Simulation summary

formula; space group; case; functional; result
KBaNpS₄; #107; -; r2SCAN+rVV10; magnitude of the spin contribution to the neptunium magnetic moment in the presence of SOC 2.08 Bohr magnetons
C6H6NO6P; P21; -; r2SCAN+rVV10; "energy above the convex hull 345 meV/atom; E_coh per atom 4.93 eV atom⁻¹; density 1.87 g cm⁻³"
ZnAlPSe; #160; -; WC; Debye temperature ΘD from the average sound velocity 369.4 K
CdAlBiTe; #29; -; HSE06; calculated band gap 0.83 eV
TiIrPdAl; I-4m2; -; r2SCAN; formation energy from the elements -0.92 eV atom⁻¹
RhCuAl; #164; -; HSE06; mean atomic volume 13.0 Å³/atom
WTaSi₂C₄; #156; -; PBEsol; calculated band gap 0.00 eV
SrGaGe; Imm2; -; r2SCAN; "real relative permittivity (n² − k²) at 633 nm 6.9; ε2 at 633 nm 9.3"
BaGd₂O₄; #227; 300 K; r2SCAN; "median mean free path of heat-carrying phonons 110 nm; median group velocity of heat-carrying phonons 2.3 km/s; median relaxation time of heat-carrying phonons 37 ps"
CeSCl; #14; -; r2SCAN+rVV10; formation energy from the elements -2.56 eV atom⁻¹
MgLa₂Co₂; #65; -2.4% [001] uniaxial strain; PBEsol; "longest center-to-vertex distance in the Mg coordination polyhedron 3.086 Å; strain averaged over the two transverse directions 0.667 %"
YbPdAs; #189; -; r2SCAN; "unscreened plasma frequency 2.35 eV; r.m.s. Fermi speed 1.33 ×10⁵ m/s; bulk resistivity × electron mean free path 21.5 ×10⁻¹⁶ Ω m²; plasma frequency along the direction where it is lowest 1.83 eV; highest plasma frequency ωp in any direction 3.13 eV; product of resistivity and electron mean free path along the most favourable axis 13.7 ×10⁻¹⁶ Ω m²"
2H-WSe₂; -; complex of a Nb atom occupying a W lattice site and an O atom occupying a Se lattice site; r2SCAN; binding energy Eb ((Nb_W-O_Se)′ from Nb_W′ + O_Se×, energy released on pairing) 0.19 eV
SrCd2O3; Immm; -; r2SCAN; mean atomic volume 14.3 Å³/atom
CsNa₂TiBr₆; #1; -; r2SCAN+U+rVV10 shifted to the HSE06 gap; "refractive index at 589 nm in a direction 25° from the b axis 1.83; refractive index at 589 nm for light polarized at 21° to a 1.84; n (λ = 589 nm, E at 13° to c) 1.86"
Lu2Sn; P63/mmc; -; LDA; calculated band gap 0.00 eV